Calculated properties

We ran B3LYP-D3(BJ) saddle energies with OrbMol vibrations in Eyring rates on HF with TFA additive at 265 °C, 15000 Pa (remark: the pressure is the additive's, beside 1,000 Pa of HF) and found that its helper's share of the nitride's rate is 0.97, its log10 of the nitride's etch rate in nm/min is -1.23 and its log10 of the selectivity for nitride is 4.15.